Calculated properties

1. CrPt9Ga2 (No. 123): r²SCAN chromium 3d density of states at the Fermi energy per eV per chromium atom 2.56, platinum 5d density of states at the Fermi energy per eV per platinum atom 0.92, gallium 4s density of states at the Fermi energy per eV per gallium atom 0.052, gallium 4p density of states at the Fermi energy per eV per gallium atom 0.096
2. NbCo2B2 (I4/mmm): WC volume per atom 10 Å³ per atom
3. ordered Mg0.5Hg0.5Te (No. 160): r2SCAN+rVV10 (remark: without LO-TO splitting) highest Γ-point phonon frequency 248 cm-1
4. Cu4Al2InBS8 (No. 5), biaxially strained by +0.5% in the (001) plane: GGA-PBEsol effective mass of electrons 0.20 mₑ
5. TmPt2Sn (No. 194): r²SCAN plasma energy 4.80 eV, root mean square (RMS) electron velocity on the Fermi surface 6.42 ×10⁵ m/s, figure of merit ρ0λ 14.7 ×10⁻¹⁶ Ω m², minimum plasma energy ħω_p 3.22 eV, maximum plasma frequency 5.42 eV, ρ0λ along the best axis 12.1 ×10⁻¹⁶ Ω m²
6. LaHfZrN3 (No. 11): r²SCAN intensity reflection coefficient at 450 nm 27 %, intensity reflection coefficient at 550 nm 26 %, intensity reflection coefficient at 633 nm 28 %, intensity reflection coefficient at 650 nm 31 %
7. Ga2GeS (No. 122): AFQMC on the volume (with the RPA's size correction) AFQMC bulk modulus 71.1 GPa, AFQMC atomic volume 21.83 Å³ per atom, relative AFQMC correction to the equilibrium volume -1.1 %
8. La3MnC3 (No. 63): r2SCAN + SOC orbital moment μL of Mn for spins parallel to the c axis -0.007 μ_B, Mn orbital moment for magnetization along the b axis -0.001 μ_B